MACE-MPA-0 (machine-learned potential) predicts that orthorhombic Fe2Ni2PdPt3 (Pmm2, No. 25) has a volume of the conventional unit cell of 110.4 Å³, a number of atoms in the cell of 8 and a volume per atom of 13.80 Å³.

r²SCAN gives orthorhombic MgO4Sc2 (Pbam, No. 55) a volume of the conventional unit cell of 147.3 Å³ and a number of formula units Z of 2.

optB88-vdW predicts that ferberite (FeO4W) has a volume of the conventional unit cell (12 atoms) of 132.8 Å³.

EAM (force field) predicts that monoclinic Ag10AuPt (Cm, No. 8) has a volume of the conventional unit cell of 402.3 Å³ and a number of formula units Z of 2.

r²SCAN predicts that rhombohedral Au4N4Ti5 (R-3m, No. 166) has a volume of the conventional unit cell (hexagonal axes) of 490.6 Å³ and a number of formula units Z of 3.

PET-OMat-S (machine-learned potential) predicts that tetragonal Ge2MgNdPt (I-4m2, No. 119) has a volume of the conventional unit cell of 197.7 Å³, a number of formula units Z of 2 and a volume per atom of 19.77 Å³.

GGA-PBEsol gives trigonal CdHgPb2Se4 (P3m1, No. 156) a volume of the conventional unit cell of 262.4 Å³ and a number of formula units Z of 1.

r²SCAN gives cubic Cs2I6Zr (Fm-3m, No. 225) a volume of the conventional unit cell of 1654 Å³ and a number of atoms in the cell of 36.

PET-OMAD-S (machine-learned potential) gives tetragonal Ag2CdSe4Sn (I-42m, No. 121) a volume of the conventional unit cell (16 atoms) of 434.9 Å³.

r²SCAN predicts that trigonal As2BaCaPt2 (P-3m1, No. 164) has a volume of the conventional unit cell (6 atoms) of 141.9 Å³ and a volume per atom of 23.65 Å³.

MACE-MPA-0 (machine-learned potential) gives YV2CoH6 (Amm2) a volume of the conventional unit cell of 161.9 Å³ and a number of atoms in the cell of 20.

r²SCAN predicts that monoclinic In3Pt2 (C2/m, No. 12) has a volume of the conventional unit cell (10 atoms) of 201.2 Å³.

PET-MAD-S 1.6 (machine-learned potential) gives cubic NNi4 (P-43m, No. 215) a volume of the conventional unit cell of 52.37 Å³, a number of formula units Z of 1 and a volume per atom of 10.47 Å³.

PET-OMat-S (machine-learned potential) gives tetragonal IrNb2Si2 (P4/mbm, No. 127) a volume of the conventional unit cell of 155.0 Å³, a number of formula units Z of 2 and a volume per atom of 15.50 Å³.

GGA-PBEsol gives Au2Ag2Ga (P4/mbm) a volume of the conventional unit cell (10 atoms) of 179.2 Å³.

r2SCAN+U predicts that Ce2O7Zr2 pyrochlore has a volume of the conventional unit cell (88 atoms) of 1244 Å³.

r2SCAN+D3(BJ) predicts that monoclinic S2SeTe5V2W2 (Cm, No. 8) has a volume of the conventional unit cell of 552.6 Å³ and a number of formula units Z of 2.

GGA-PBEsol predicts that NaCl-type NTh has a volume of the conventional unit cell (Z = 4) of 134.6 Å³.

GGA-PBEsol predicts that tetragonal Co3Zn (P4/mmm, No. 123) has a volume of the conventional unit cell of 43.86 Å³ and a number of formula units Z of 1.

AM05 predicts that monoclinic Ag4BaS4Sr (C2/m, No. 12) has a volume of the conventional unit cell of 445.5 Å³, a number of atoms in the cell of 20 and a volume per atom of 22.28 Å³.

optB86b-vdW gives monoclinic LiO2 (C2/m, No. 12) a volume of the conventional unit cell of 133.7 Å³ and a number of atoms in the cell of 12.

GGA-PBEsol gives tetragonal Cu2P2Sn (I-42d, No. 122) a volume of the conventional unit cell of 357.6 Å³ and a number of formula units Z of 4.

r²SCAN gives monoclinic Mo4N8NbZr3 (Pm, No. 6) a volume of the conventional unit cell of 173.6 Å³ and a number of formula units Z of 1.

PET-OMat-S+D3(BJ) (machine-learned potential) gives trigonal AlAs6Ga2In3 (P3m1, No. 156) a volume of the conventional unit cell (Z = 1) of 308.3 Å³.